Simulation summary

Au1 Mg4 Sr1 in Pmma; r2SCAN meta-GGA; mean Sr Bader volume: 23.4 Å³; mean Mg Bader volume: 18.1 Å³; mean Au Bader volume: 57.6 Å³